Simulation summary

## Al2B2CoMn2 (#65)
r2SCAN results
bulk modulus B: 147 GPa

## BaF8Ni2 (#5)
r2SCAN+U results
Ba 5p PDOS per atom integrated over occupied states: 6.0
Ba 5p-band center vs. VBM (occupied states): -9.49 eV
Ni 3d PDOS per atom integrated over occupied states: 7.9
Ni 3d-band center vs. VBM (occupied states): -3.22 eV
F 2p PDOS per atom integrated over occupied states: 5.6
F 2p-band center vs. VBM (occupied states): -2.70 eV

## Ag2S4Tl2U (#12), 300 K
r2SCAN results
frequency at which the normalised accumulated lattice thermal conductivity for 100 nm crystallites reaches 50%: 33 1/cm
frequency at which the normalised accumulated lattice thermal conductivity for 100 nm crystallites reaches 90%: 188 1/cm

## AuBiW2O8 (P-1)
HSEsol results
bulk modulus B: 103 GPa

## NbSnTa (#107)
r2SCAN results
absolute value of the nuclear quadrupole coupling constant of niobium: 38.5 MHz
highest NQR transition frequency for Nb: 6.42 MHz
EFG tensor eigenvalue Vzz for Sn: -6.15 ×10²¹ V/m²
EFG asymmetry parameter η at the Sn site: 0.00

## AgTiZr, slab model of the (100) surface, thickness ≈ 9 Å, Li substituted for the outermost Ag
HSE06 results
electronic DOS in a window of about ±0.2 eV centered on the Fermi energy: 0.496 states/eV per atom
spin polarization near EF: 2.13 %
max. atomic spin moment ms: 1.417 μB

## Cd2InLiTe4 (#121)
WC results
calculated E_gap: 1.10 eV

## AuBr4Rb5 (#139)
r2SCAN+rVV10 shifted to the HSE06 gap results
refractive index at 589 nm (E ⊥ c): 1.79
refractive index at 589 nm for light polarized along c: 1.77

## Br2ClMnNa (#63)
r2SCAN+U+rVV10 results
shortest Mn–Cl bond length: 2.57 angstrom
shortest Mn–Br bond length: 2.69 angstrom
shortest Na–Cl bond length: 2.79 angstrom

## ClNa3O4W (#129), using the r²SCAN-relaxed structure
DD-RSH-CAM with spin-orbit coupling results
calculated E_gap: 8.77 eV

## Ba4Pt9In13 (P-6m2)
r2SCAN results
N_5d(EF) of Ba in states/(eV·Ba atom): 0.49
N_5d(EF) of Pt in states/(eV·Pt atom): 0.23
N_5s(EF) of In in states/(eV·In atom): 0.063
N_5p(EF) of In in states/(eV·In atom): 0.42

## AgCdCuSe4Sn (#82), interstitial H atom
HSE06 results
charge-state transition level (0/+) referenced to the VBM: 0.61 eV
charge-state transition level (0/+) under the CBM: 0.00 eV

## O9Sc2Ti3 (#63)
r2SCAN results
bulk modulus B: 178 GPa

## Ca4Ir2Ru (#12)
r2SCAN results
formation energy from the elements: -0.32 eV/atom

## CaSb4Te7 (#164)
HSE06 results
calculated E_gap: 0.61 eV

## Ir3K2O9 (#197)
r2SCAN results
maximum spin moment within an atomic sphere: 0.41 μB